Computed values

PET-OMat-S (machine-learned potential) predicts that Mn3 Nb2 V1 in P4/mmm, #123 has a cell volume of 81.93 Å³, a number of atoms in the cell of 6 and a volume per atom of 13.65 Å³. CHGNet 0.3.0 (machine-learned potential) gives CsLaSTe in R3m a conventional cell volume (hexagonal axes) of 454.0 Å³ and a number of formula units Z of 3. PET-OMAD-S (machine-learned potential) predicts that Sc4AsSe3 in Cmmm has a unit-cell volume of 315.1 Å³ and a number of atoms in the cell of 16. PET-OMat-S (machine-learned potential) gives Mo1 N1 Sc3 in Pm-3m, #221 a unit cell volume of 85.01 Å³ and a number of formula units Z of 1. AM05 gives Ge1 Mg4 Pb1 in P4/mmm, #123 a volume of the unit cell (Z = 1) of 146.5 Å³. PBEsol gives Fe1 Ni1 Pd1 Pt1 in Pmmm, #47 a volume of the conventional unit cell (4 atoms) of 52.48 Å³. LDA gives B1 Ca1 Ge1 H1 in P3m1, #156 a unit cell volume (Z = 1) of 50.60 Å³. MACE-MPA-0 (machine-learned potential) gives La1 Si3 Zn1 in I-4m2, #119 a cell volume of 191.0 Å³ and a number of formula units Z of 2. r2SCAN gives N1 P2 V5 in Pbam, #55 a conventional cell volume (16 atoms) of 182.9 Å³ and a volume per atom of 11.43 Å³. r2SCAN+rVV10 gives Al6 As4 S2 Se2 Zn1 in I-4m2, #119 a volume of the unit cell (60 atoms) of 1367 Å³. PBEsol predicts that CoPt3Cu2 in Pmm2 has a conventional cell volume of 79.76 Å³, a number of atoms in the cell of 6 and a volume per atom of 13.29 Å³. HSE06 predicts that chalcopyrite magnesium silicon arsenide in I-42d, #122 has a cell volume (16 atoms) of 374.4 Å³. r2SCAN predicts that Al3 Fe2 Mn1 in Pmmm, #47 has a unit cell volume of 78.90 Å³ and a number of atoms in the cell of 6. HSE06 gives Ga-III in I4/mmm a cell volume V of 36.95 Å³ and a number of atoms in the cell of 2. HSE06 predicts that nickel(II) pyrovanadate in C2/m, #12 has a volume of the conventional unit cell of 259.2 Å³ and a number of atoms in the cell of 22. r2SCAN gives Ag2CuAsSe4 in I-4 a unit cell volume (16 atoms) of 389.1 Å³.